monoclinic Cs2 Ho1 Se4 Tm1 in No. 10 was studied in r2SCAN+rVV10, where its atomic volume equals 31 A^3/atom. MoP2 in Cmc21 was studied in r2SCAN meta-GGA, where its density ρ equals 5.92 g/cm^3, its E_compound − E_competing phases equals -20 meV/atom, its E_coh equals 4.69 eV per atom and its D(E_F) equals 0.17 per eV per atom.